DFT results

r2SCAN+rVV10 run on Cd3ZnS4 (space group I-42m, no. 121), temperature: 300 finished: κ_L,c(300 K) from DFT (r2SCAN) + phonon BTE = 7.53 W/(m K)
r2SCAN+rVV10 run on Lu2HfS5 (space group C2/m, no. 12), temperature: 300 finished: κ_L,c(300 K) from DFT (r2SCAN) + phonon BTE = 6.11 W/(m K)
r2SCAN+D4 run on Ge5Si7As2 (space group P3m1), temperature: 300 finished: κ_L,c(300 K) from DFT (r2SCAN) + phonon BTE = 3.75 W/(m K)
DFT-r2SCAN run on YTaNb2O6 (space group C2221, no. 20), temperature: 300 finished: κ_L,c(300 K) from DFT (r2SCAN) + phonon BTE = 9.47 W/(m K)